| formula | symmetry | functional | result |
|---|---|---|---|
| Cd<sub>4</sub>SSe<sub>3</sub> | Pmmm | r2SCAN | volume of the unit cell 178.4 Å³; number of atoms in the cell 8; volume per atom 22.30 Å³ |
| Ga<sub>2</sub>AlP<sub>2</sub>As | P3m1 | PBE | unit cell volume 130.6 Å³; number of formula units Z 1; volume per atom 21.76 Å³ |